optB88-vdW run on Mg2CdCu3O6 (P3m1) (remark: another spin order may be lower) finished: magnetic moment = 1.23 μB/formula unit
DFT (PBE) run on Fe5Ni (R-3m) (remark: another spin order may be lower) finished: magnetic moment = 13.78 μB/formula unit
r2SCAN+rVV10 run on RbBiTe2 (R-3m) finished: magnetic moment = 0.00 μB/formula unit
DFT-LDA run on SnHgTiTe4 (R3m) finished: magnetic moment = 0.35 μB/formula unit